In$_3$TaO$_4$ (Imm2) by vdW-DF-C09 (remark: doubtful: it relaxed to a cell whose proportions differ from the given one's by over 8%) → harmonic mean of the directional hole effective masses 0.693 mₑ